Calculated properties

[GFN1-xTB (tight binding)] boron nitride in P-6m2, (0001) plane strained biaxially by -1.5%: E_strain = 14.61 meV per atom, mean in-plane stress σ∥ (positive = tensile) = -17.47 GPa
[Tersoff (force field)] wurtzite SiGe in P6₃mc, +3.6% biaxial strain in (0001), no Poisson relaxation: E_strain = 34.65 meV per atom, mean in-plane stress σ∥ (positive = tensile) = 6.699 GPa
[PET-OMAD-S (machine-learned potential)] Ga₂Al₂PAs₃ in P-4m2, (001) plane strained biaxially by -0.5%: E_strain = 0.360 meV per atom, mean in-plane stress σ∥ (positive = tensile) = -0.525 GPa
[PET-OMAD-S (machine-learned potential)] anti-Th3P4-type La₄Sb₃, [111] axis strained uniaxially by -0.8%: E_strain = 0.319 meV per atom, uniaxial tensile stress (negative in compression) = -0.378 GPa